Computed values

Compound  Space group  Method  Result
Ti3FeIr2GaAl2  Amm2  r2SCAN  saturation magnetization 0.16 T; spin polarization at the Fermi level -6 %
Cd3LiCsO4  No. 8  HSE06  computed bandgap energy 2.28 eV